Simulation summary

With r2SCAN+U, we obtain for tetragonal Sr2FeHfO6 [P4/mmm] a Re(ε) at 633 nm of 4.0 and an imaginary part of the dielectric constant at a wavelength of 633 nm of 1.9.
With r2SCAN with HSE06 band edges, we obtain for Li_Zn in rhombohedral Cd4ZnS5 [R3m] (growth conditions most conducive to defect formation) a formation energy at the VBM for charge state +1 of 0.60 eV, a formation energy at the VBM for charge state 0 of 0.76 eV and a formation energy at the VBM for charge state -1 of 1.12 eV.
Calculations on rhombohedral V11W2 [R-3m] with r2SCAN yield a V-3d N(EF) per eV per V atom of 0.56 and a W-5d N(EF) per eV per W atom of 0.23.
With r2SCAN, we obtain for hexagonal Hf3Mo3As2P [P-62m] a reflectance dip wavelength of 430 nm and a reflectance at the dip minimum of 50 %.
With r2SCAN, we obtain for monoclinic Ca6Pt2N [P2_1/c] an average Ca Bader charge of 1.26 e, an average Pt Bader charge of -2.78 e and an average N Bader charge of -2.03 e.
Calculations on orthorhombic Mg8RuPt2 [Immm] with r2SCAN yield an electric field gradient Vzz at Ru of -5.90 ×10²¹ V/m², a magnitude of the Ru quadrupole coupling constant of 65.7 MHz and a highest-frequency Ru NQR line of 19.5 MHz.
With r2SCAN, we obtain for the (001) surface plane of monoclinic SrRhSi2 [P2_1/m] (terminated by Si over Sr) a work function φ of 3.16 eV.
With r2SCAN, we obtain for rhombohedral Zr2Al4C5 [R-3m] a thermal pressure coefficient along the a axis at 300 K of 3.1 MPa/K, a thermal pressure coefficient along the b axis at 300 K of 3.1 MPa/K and a thermal pressure coefficient along the c axis at 300 K of 4.0 MPa/K.
With r2SCAN+rVV10, we obtain for rhombohedral ZnInSbSe [R3m] a bulk elastic modulus of 50 GPa.
Calculations on Zn on Se's site in MgZn7Se8 [F-43m] (site 16e at 0.63 0.63 0.63) with HSE06 yield an E_ZPL (hole capture, initial charge +1) of 1.52 eV, a relaxation energy for hole capture in charge state +1 of 0.59 eV, a mean phonon energy Eph for capture of a hole by the +1 charge state of 18 meV, a lower-bound Huang-Rhys factor for capture of a hole by the defect with charge +1 of 33.7, a classical barrier height Eb for nonradiative h⁺ capture at q = +1 of 0.36 eV and a luminescence band maximum for radiative capture of a hole by the defect with charge +1 of 0.93 eV.
Calculations on LaCuAg [C2/m] with r2SCAN yield a La-5d N(EF) per eV per La atom of 1.07, a La-4f N(EF) per eV per La atom of 0.14, a Cu-3d N(EF) per eV per Cu atom of 0.069 and an Ag-4d N(EF) per eV per Ag atom of 0.037.
Calculations on A15 Mo3Ge [Pm-3n] (T = 600 K) with r2SCAN yield a cubic anharmonicity of the forces at classical thermal amplitudes as a percentage of the harmonic term of 15, a percentage contribution of four-phonon processes to the scattering of heat-carrying phonons of 10 and an off-diagonal contribution to lattice thermal conductivity in percent of 4.